Calculated properties

r²SCAN predicts that Na₃MoO₃N [Pmn2₁, #31] (remark: signs depend on the cell's orientation) has an ionic contribution to the clamped EO tensor element r33 of -0.98 pm/V, an ionic contribution to the clamped EO tensor element r23 of 0.19 pm/V, an ionic contribution to the clamped EO tensor element r42 of 0.20 pm/V, an ionic contribution to the clamped EO tensor element r13 of 0.29 pm/V and an ionic contribution to the clamped EO tensor element r51 of 0.26 pm/V. r²SCAN predicts that ZnAlON [Pca21] (remark: signs depend on the cell's orientation) has an ionic contribution to the clamped EO tensor element r33 of 0.82 pm/V, an ionic contribution to the clamped EO tensor element r23 of -0.84 pm/V, an ionic contribution to the clamped EO tensor element r13 of -0.68 pm/V, an ionic contribution to the clamped EO tensor element r42 of -0.41 pm/V and an ionic contribution to the clamped EO tensor element r51 of -0.38 pm/V. r2SCAN and r2SCAN+rVV10 gives Mo2Te3Se [P3m1] (remark: signs depend on the cell's orientation) an ionic contribution to the clamped EO tensor element r33 of 0.36 pm/V, an ionic contribution to the clamped EO tensor element r51 of 0.04 pm/V, an ionic contribution to the clamped EO tensor element r13 of 0.07 pm/V and an ionic contribution to the clamped EO tensor element r22 of 0.03 pm/V. r²SCAN gives NbFeSb [F-43m] (remark: signs depend on the cell's orientation) an ionic contribution to the clamped EO tensor element r41 of -1.06 pm/V.